First-principles data

[DFT (r2SCAN)] ZrHg3 intermetallic (space group Pm-3m): volume-normalised absorption cross-section of a small spherical particle in water over 400–700 nm = 15 μm²/μm³, volume-normalised absorption cross-section of a small spherical particle in water over 700–1350 nm = 5.0 μm²/μm³
[DFT (r2SCAN)] Mg8AgAl2 intermetallic (space group Immm): volume-normalised absorption cross-section of a small spherical particle in water over 400–700 nm = 6.9 μm²/μm³, volume-normalised absorption cross-section of a small spherical particle in water over 700–1350 nm = 2.5 μm²/μm³
[DFT (r2SCAN)] MgCoGa intermetallic (space group Pmmm): volume-normalised absorption cross-section of a small spherical particle in water over 400–700 nm = 17 μm²/μm³, volume-normalised absorption cross-section of a small spherical particle in water over 700–1350 nm = 3.3 μm²/μm³
[DFT (r2SCAN)] HfNbSi (space group I4/mmm): volume-normalised absorption cross-section of a small spherical particle in water over 400–700 nm = 13 μm²/μm³, volume-normalised absorption cross-section of a small spherical particle in water over 700–1350 nm = 4.8 μm²/μm³
[DFT (r2SCAN)] LuScIn intermetallic (space group P6_3/mmc): volume-normalised absorption cross-section of a small spherical particle in water over 400–700 nm = 20 μm²/μm³, volume-normalised absorption cross-section of a small spherical particle in water over 700–1350 nm = 4.6 μm²/μm³
[DFT (r2SCAN)] TaCrCo intermetallic (space group Imma): volume-normalised absorption cross-section of a small spherical particle in water over 400–700 nm = 9.7 μm²/μm³, volume-normalised absorption cross-section of a small spherical particle in water over 700–1350 nm = 3.6 μm²/μm³
[DFT (r2SCAN)] MgRh3In2 (space group P4/mmm): volume-normalised absorption cross-section of a small spherical particle in water over 400–700 nm = 20 μm²/μm³, volume-normalised absorption cross-section of a small spherical particle in water over 700–1350 nm = 6.0 μm²/μm³
[DFT (r2SCAN)] tantalum ruthenium silicide (TaRuSi) (space group Pnma): volume-normalised absorption cross-section of a small spherical particle in water over 400–700 nm = 11 μm²/μm³, volume-normalised absorption cross-section of a small spherical particle in water over 700–1350 nm = 3.6 μm²/μm³
[DFT (r2SCAN)] Li2PtAl intermetallic (space group F-43m): volume-normalised absorption cross-section of a small spherical particle in water over 400–700 nm = 35 μm²/μm³, volume-normalised absorption cross-section of a small spherical particle in water over 700–1350 nm = 2.1 μm²/μm³
[DFT (r2SCAN)] Ba2MgSn intermetallic (space group Fm-3m): volume-normalised absorption cross-section of a small spherical particle in water over 400–700 nm = 24 μm²/μm³, volume-normalised absorption cross-section of a small spherical particle in water over 700–1350 nm = 6.6 μm²/μm³
[r2SCAN+rVV10] lanthanum yttrium phosphide (La2YP3) (space group P-3m1): volume-normalised absorption cross-section of a small spherical particle in water over 400–700 nm = 11 μm²/μm³, volume-normalised absorption cross-section of a small spherical particle in water over 700–1350 nm = 4.6 μm²/μm³
[DFT (r2SCAN)] YNi4Ga (space group P-6m2): volume-normalised absorption cross-section of a small spherical particle in water over 400–700 nm = 20 μm²/μm³, volume-normalised absorption cross-section of a small spherical particle in water over 700–1350 nm = 4.2 μm²/μm³